[r2SCAN] HfTi2O in Cmmm: resistivity at 300 K (a) = 15 μΩ cm, resistivity at 300 K (b) = 27 μΩ cm, resistivity at 300 K (c) = 35 μΩ cm
[r2SCAN] Al20Cr2La in Fd-3m, No. 227, (110)-oriented surface, outermost layer a half layer of CrAl, subsurface 2 Al: moment within spheres of topmost atoms (Cr) = 3.40 μB